At the r²SCAN+D4 level, trigonal Ge2P2S6 [P3, No. 143] shows a volume of the unit cell (Z = 1) of 228.0 Å³. At the DFT-PBEsol level, tetragonal cuprous oxide [P42/mnm, No. 136] shows a volume of the unit cell (Z = 2) of 66.56 Å³ and a volume per atom of 11.09 Å³. At the PET-MAD-S 1.6 (machine-learned potential) level, cubic perovskite KSnI3 [Pm-3m] shows a volume of the unit cell of 236.8 Å³, a number of formula units Z of 1 and a volume per atom of 47.35 Å³. According to r²SCAN+rVV10, HfSnSe [P4/nmm] has a volume of the unit cell of 128.7 Å³ and a number of formula units Z of 2. According to DFT-HSE06, trigonal Sn6N6TeS2 [P-31m, No. 162] has a volume of the unit cell of 234.2 Å³ and a number of atoms in the cell of 15. At the DFT-PBEsol level, cubic Co3ScB [Pm-3m, No. 221] shows a volume of the unit cell of 55.26 Å³ and a number of atoms in the cell of 5. At the DFT-PBEsol level, tetragonal TiTaC2 [P4/mmm, No. 123] shows a volume of the unit cell (Z = 1) of 41.93 Å³. According to PET-OMat-S (machine-learned potential), hexagonal magnesium telluride [P63mc, No. 186] has a volume of the unit cell (8 atoms) of 276.2 Å³. At the DFT-r2SCAN level, orthorhombic Al2Sc2InN5 [Imm2, No. 44] shows a volume of the unit cell (20 atoms) of 258.2 Å³ and a volume per atom of 12.91 Å³. At the DFT-r2SCAN level, tetragonal Cu2YSb2 [P4/nmm, No. 129] shows a volume of the unit cell (Z = 2) of 209.7 Å³. At the DFT-r2SCAN level, orthorhombic ordered AlP0.6As0.4 [Imm2, No. 44] shows a volume of the unit cell of 428.9 Å³, a number of atoms in the cell of 20 and a volume per atom of 21.45 Å³. At the DFT-PBEsol level, tetragonal Ni3Nb5 [P4/mmm, No. 123] shows a volume of the unit cell (Z = 1) of 117.7 Å³. At the DFT-r2SCAN level, Al3GaO6 [Cm] shows a volume of the unit cell of 193.8 Å³ and a number of atoms in the cell of 20. At the DFT-r2SCAN level, Sr2Bi2O7 [C2/m] shows a volume of the unit cell of 429.7 Å³, a number of atoms in the cell of 22 and a volume per atom of 19.53 Å³. According to r²SCAN+rVV10, rhombohedral thallium bismuth sulfide [R-3m, No. 166] has a volume of the unit cell (hexagonal axes, 12 atoms) of 321.7 Å³ and a volume per atom of 26.81 Å³. At the DFT-r2SCAN level, tetragonal Rh4CaRbSiP3 [I4/mmm, No. 139] shows a volume of the unit cell (Z = 4) of 744.8 Å³ and a volume per atom of 18.62 Å³.